Within DFT-r2SCAN, AgHfNb (P4/nmm, #129) is found to have a colour CIELAB (L*) of 80, a colour CIELAB (a*) of -4, a colour CIELAB (b*) of 0.00 and a colour CIELAB (C*) of 4. Within DFT-r2SCAN, Ge4Hf4Ni (C2/m, #12) is found to have a colour CIELAB (L*) of 75, a colour CIELAB (a*) of 0.00, a colour CIELAB (b*) of 3 and a colour CIELAB (C*) of 3. In4Mg4Sn5 (I4/m, #87) was studied in DFT-r2SCAN, where its colour CIELAB (L*) equals 94, its colour CIELAB (a*) equals 0.00, its colour CIELAB (b*) equals 0.00 and its colour CIELAB (C*) equals 0.00. FeNiP2Y (I-4m2, #119) was studied in DFT-r2SCAN, where its colour CIELAB (L*) equals 73, its colour CIELAB (a*) equals -1, its colour CIELAB (b*) equals 2 and its colour CIELAB (C*) equals 2. Within DFT-r2SCAN, Ru4Sn6Sr (I-42m, #121) is found to have a colour CIELAB (L*) of 73, a colour CIELAB (a*) of -1, a colour CIELAB (b*) of -5 and a colour CIELAB (C*) of 5. AlLuPd (P-62m, #189) was studied in DFT-r2SCAN, where its colour CIELAB (L*) equals 75, its colour CIELAB (a*) equals 2, its colour CIELAB (b*) equals 2 and its colour CIELAB (C*) equals 2. CGe6Nb10 (P-31m, #162) was studied in DFT-r2SCAN, where its colour CIELAB (L*) equals 78, its colour CIELAB (a*) equals 3, its colour CIELAB (b*) equals 5 and its colour CIELAB (C*) equals 6. Within DFT-r2SCAN, CoGaLa3 (C2/m, #12) is found to have a colour CIELAB (L*) of 80, a colour CIELAB (a*) of 0.00, a colour CIELAB (b*) of 0.00 and a colour CIELAB (C*) of 0.00. Within DFT-r2SCAN, Mg5Zn2Sn (I4/mcm) is found to have a colour CIELAB (L*) of 90, a colour CIELAB (a*) of 0.00, a colour CIELAB (b*) of 1 and a colour CIELAB (C*) of 1. CuPd2Pt3 (C2/c, #15) was studied in DFT-r2SCAN, where its colour CIELAB (L*) equals 88, its colour CIELAB (a*) equals 1, its colour CIELAB (b*) equals 4 and its colour CIELAB (C*) equals 4. Bi2CHf2 (R-3m, #166) was studied in r2SCAN+rVV10, where its colour CIELAB (L*) equals 79, its colour CIELAB (a*) equals 1, its colour CIELAB (b*) equals 2 and its colour CIELAB (C*) equals 2. Within DFT-r2SCAN, BaPtGe3 (I4mm) is found to have a colour CIELAB (L*) of 76, a colour CIELAB (a*) of 2, a colour CIELAB (b*) of -2 and a colour CIELAB (C*) of 3. Pd4Sc5Zn (P4/mmm, #123) was studied in DFT-r2SCAN, where its colour CIELAB (L*) equals 70, its colour CIELAB (a*) equals 10, its colour CIELAB (b*) equals 18 and its colour CIELAB (C*) equals 20. Within DFT-r2SCAN, Ge2LaTa4 (Cmmm, #65) is found to have a colour CIELAB (L*) of 76, a colour CIELAB (a*) of 0.00, a colour CIELAB (b*) of 3 and a colour CIELAB (C*) of 3. Co3Si4Zr2 (Cmce, #64) was studied in DFT-r2SCAN, where its colour CIELAB (L*) equals 73, its colour CIELAB (a*) equals -1, its colour CIELAB (b*) equals 2 and its colour CIELAB (C*) equals 2. In3Mg8Pd2 (Cmmm, #65) was studied in DFT-r2SCAN, where its colour CIELAB (L*) equals 89, its colour CIELAB (a*) equals 0.00, its colour CIELAB (b*) equals 3 and its colour CIELAB (C*) equals 3. Within DFT-r2SCAN, AuTaZn (P4/nmm, #129) is found to have a colour CIELAB (L*) of 83, a colour CIELAB (a*) of -2, a colour CIELAB (b*) of 6 and a colour CIELAB (C*) of 6. Cu6AgZn12 (R-3) was studied in DFT-r2SCAN, where its colour CIELAB (L*) equals 87, its colour CIELAB (a*) equals 0.00, its colour CIELAB (b*) equals 1 and its colour CIELAB (C*) equals 1. Within DFT-r2SCAN, Ge6Ni7Sc4 (Im-3m, #229) is found to have a colour CIELAB (L*) of 76, a colour CIELAB (a*) of -1, a colour CIELAB (b*) of 4 and a colour CIELAB (C*) of 5. Within DFT-r2SCAN, GaNb3Ru4 (R-3m, #166) is found to have a colour CIELAB (L*) of 81, a colour CIELAB (a*) of 0.00, a colour CIELAB (b*) of 0.00 and a colour CIELAB (C*) of 0.00. PtBi2 (platinum dibismuthide) (Pnnm, #58) was studied in r2SCAN+rVV10, where its colour CIELAB (L*) equals 83, its colour CIELAB (a*) equals 0.00, its colour CIELAB (b*) equals -2 and its colour CIELAB (C*) equals 2. tetragonal BaNi2P4 was studied in DFT-r2SCAN, where its colour CIELAB (L*) equals 70, its colour CIELAB (a*) equals 0.00, its colour CIELAB (b*) equals 3 and its colour CIELAB (C*) equals 3. Within DFT-r2SCAN, IrPd2Pt9 (P4/mmm) is found to have a colour CIELAB (L*) of 90, a colour CIELAB (a*) of 0.00, a colour CIELAB (b*) of 3 and a colour CIELAB (C*) of 3. PdS4Zr2 (Fd-3m, #227) was studied in DFT-r2SCAN, where its colour CIELAB (L*) equals 69, its colour CIELAB (a*) equals 6, its colour CIELAB (b*) equals 4 and its colour CIELAB (C*) equals 7. BPt2Sc (P6222, #180) was studied in DFT-r2SCAN, where its colour CIELAB (L*) equals 75, its colour CIELAB (a*) equals 1, its colour CIELAB (b*) equals 6 and its colour CIELAB (C*) equals 6. Within DFT-r2SCAN, AsGaSc4Se2 (P2/m, #10) is found to have a colour CIELAB (L*) of 68, a colour CIELAB (a*) of 2, a colour CIELAB (b*) of 3 and a colour CIELAB (C*) of 4. InRh5Si2Y2 (P4/mbm, #127) was studied in DFT-r2SCAN, where its colour CIELAB (L*) equals 77, its colour CIELAB (a*) equals -1, its colour CIELAB (b*) equals 10 and its colour CIELAB (C*) equals 10. Within DFT-r2SCAN, Au2Mg3 (P-3m1, #164) is found to have a colour CIELAB (L*) of 86, a colour CIELAB (a*) of -6, a colour CIELAB (b*) of 1 and a colour CIELAB (C*) of 6. Within DFT-r2SCAN, AgCa5Mg4 (P4/mmm, #123) is found to have a colour CIELAB (L*) of 80, a colour CIELAB (a*) of 2, a colour CIELAB (b*) of 0.00 and a colour CIELAB (C*) of 2. Pd9Rh3Ta4 (P-6m2, #187) was studied in DFT-r2SCAN, where its colour CIELAB (L*) equals 82, its colour CIELAB (a*) equals -1, its colour CIELAB (b*) equals -1 and its colour CIELAB (C*) equals 2. Cu2P2Ti (P-3m1, #164) was studied in DFT-r2SCAN, where its colour CIELAB (L*) equals 78, its colour CIELAB (a*) equals 0.00, its colour CIELAB (b*) equals -1 and its colour CIELAB (C*) equals 1. Ni12SnTi3 (P4/mmm, #123) was studied in DFT-r2SCAN, where its colour CIELAB (L*) equals 84, its colour CIELAB (a*) equals 2, its colour CIELAB (b*) equals -1 and its colour CIELAB (C*) equals 2.